First-principles data

DD-RSH-CAM predicts that H in an interstitial position in monoclinic AlNbO₄ has an ε(+/0) − Ev of 4.78 eV, an Ec − ε(+/0) of 1.45 eV, an ε(0/−) − Ev of 5.79 eV and an Ec − ε(0/−) of 0.44 eV.
r²SCAN with HSE06 band edges predicts that the Rh vacancy in BaRh₂Ge₄S₆ (#61) has an ε(+/0) − Ev of 0.88 eV, an Ec − ε(+/0) of 1.18 eV, an ε(0/−) − Ev of 0.93 eV, an Ec − ε(0/−) of 1.13 eV, an ε(−/2−) − Ev of 1.45 eV and an Ec − ε(−/2−) of 0.61 eV.